Computed values

[PBE] La4O5Se (P-3m1, no. 164): magnetic moment per atom = 0.00 Bohr magnetons per atom
[PBE] Li6PtS2 (Immm): magnetic moment per atom = 0.00 Bohr magnetons per atom
[r2SCAN+U] FeCsO2 (P212121, no. 19): magnetic moment per atom = 0.00 Bohr magnetons per atom
[r²SCAN] Ni2Sb2Te (P63mc, no. 186): magnetic moment per atom = 0.00 Bohr magnetons per atom
[r²SCAN] Pb2BaO3 (R-3m, no. 166): magnetic moment per atom = 0.00 Bohr magnetons per atom
[r2SCAN+rVV10] Sc2AlSi2 (P4/mbm): magnetic moment per atom = 0.00 Bohr magnetons per atom
[r²SCAN] VRe2Al (Fm-3m): magnetic moment per atom = 0.00 Bohr magnetons per atom
[r²SCAN] Cu5Zr2 (R-3m, no. 166): magnetic moment per atom = 0.00 Bohr magnetons per atom
[r²SCAN] InCuAc2 (P4/mmm, no. 123): magnetic moment per atom = 0.00 Bohr magnetons per atom
[r2SCAN0] SrSiF6 (Fm-3m, no. 225): magnetic moment per atom = 0.00 Bohr magnetons per atom
[r2SCAN+rVV10] CsHICl (Pbcm, no. 57): magnetic moment per atom = 0.00 Bohr magnetons per atom
[r²SCAN] ThSbSe (Immm, no. 71): magnetic moment per atom = 0.00 Bohr magnetons per atom